- orthorhombic B₂C₆Ca (space group Amm2, orthorhombic), wavelength: 850, thickness: 800, diameter: 10, bias: 2.8, gap: HSE06, bands: hse06: HSE06, without spin-orbit coupling calculated band gap energy Eg of the photodiode material 0.94 eV
- hexagonal octalithium silicate (space group P6₃cm, hexagonal): HSE06, without spin-orbit coupling calculated band gap energy Eg of the photodiode material 6.46 eV
- monoclinic In₄K₃Na₃O₁₂Sc₂ (space group C2/m, monoclinic): HSE06, with r2SCAN's spin-orbit correction calculated band gap energy Eg of the photodiode material 4.19 eV